Calculated properties

| Formula | Symmetry | System | Functional | Work function [eV] |
|---|---|---|---|---|
| Pt2Ga (1 0 0) | Fm-3m | - | DFT-r2SCAN | 4.95 |
| BaCaSb | P4/nmm | (100) surface, 12.3 Å film | vdW-DF2 | 3.07 |